First-principles data

Crystal; Space group; Method; Remark; Result
Co3Ga6Ni2Rh; I4/mmm, No. 139; DFT (r2SCAN); "doubtful; another spin order may be lower"; magnetic moment 3.36 μB per formula unit
CoLuSn; Pnma, No. 62; DFT-PBE; -; magnetic moment 0.00 μB per formula unit
C8H24Ge4MnN2S10; I-4, No. 82; r²SCAN+rVV10; -; net magnetic moment per formula unit 0.00 μB
L21 InMnNi2; -; PW91; -; total spin moment per formula unit 4.31 μB
Ba2MoO4; Immm, No. 71; r²SCAN+U; -; net magnetic moment per formula unit 0.00 μB
MnNiZn; Cmcm, No. 63; DFT (r2SCAN); the magnetic order is undecided; total magnetic moment per formula unit 4.02 μB
Ba2O4Ti; C2/m, No. 12; DFT (r2SCAN); -; magnetic moment 0.00 μB per formula unit
tetragonal Ni3P; -; optB88-vdW; -; magnetic moment 0.00 μB per formula unit
ThTe2I2; C2/m; r²SCAN+rVV10; -; net magnetic moment per formula unit 0.00 μB
CCr2; Pnnm, No. 58; DFT (r2SCAN); -; total magnetic moment per formula unit 0.00 μB
O6RuTi2; P42/mnm, No. 136; r²SCAN+U; -; total magnetic moment 0.00 μB/formula unit
VZr3Se5Te3; P3m1; hybrid DFT (HSE06); another spin order may be lower; total spin moment per formula unit 1.42 μB
GaTi2; P63/mmc, No. 194; DFT (LDA); -; net moment per formula unit 0.00 μB
C5CrSi3Ti; P3m1, No. 156; DFT-PBEsol; another spin order may be lower; net moment 2.00 μB per formula unit
YCl3; P63/mmc; HSE06+D3; -; magnetic moment per formula unit 0.00 μB
B2CrFeO6; P21/c, No. 14; r²SCAN+rVV10; -; net moment 0.00 μB per formula unit
Hf4Mn; Ibam, No. 72; DFT-PBEsol; another spin order may be lower; magnetic moment per formula unit 0.65 μB
Li2O6PuTl; R3, No. 146; DFT (r2SCAN); -; magnetic moment 0.00 μB/formula unit
FePb; P6/mmm, No. 191; MS2; another spin order may be lower; total magnetic moment 2.41 μB/formula unit
Ba2MnRb5Si2; Amm2, No. 38; DFT (r2SCAN); -; total spin moment per formula unit 0.08 μB
CoGa2Te4; P-42m, No. 111; DFT (LDA); -; total magnetic moment 0.00 μB/formula unit
Co4Si2SnTi3; P3m1, No. 156; DFT (r2SCAN); -; magnetic moment 0.00 μB/formula unit
Cs2CuVS4; Fddd; r²SCAN+rVV10; -; magnetic moment 0.00 μB/formula unit
L10 FePd; P4/mmm; DFT (r2SCAN); -; net moment per formula unit 3.49 μB
NiGaSnSiO6; R3; optB86b-vdW+SOC; another spin order may be lower; magnetic moment 1.75 μB/formula unit
CrHf2N4; P63/mmc, No. 194; DFT (r2SCAN); the magnetic order is undecided; total spin moment 1.87 μB/formula unit
CuIrO3; P21, No. 4; DFT (r2SCAN); -; magnetic moment 0.02 μB/formula unit
Hf2O6U; C2/m, No. 12; OFR2; another spin order may be lower; magnetic moment per formula unit 2.00 μB
VSnO4; I41md; DFT-PBEsol; other calculations of this phase find no net moment; net moment 1.00 μB per formula unit
SSeTe2Zn4; I-42m, No. 121; HSE06+D3; -; net magnetic moment per formula unit 0.00 μB
EuHO2; R-3m, No. 166; DFT-PBE; -; magnetic moment 6.0 μB/formula unit
Pt2S6V; P-3m1, No. 164; HSE12s; another spin order may be lower; net magnetic moment per formula unit 1.05 μB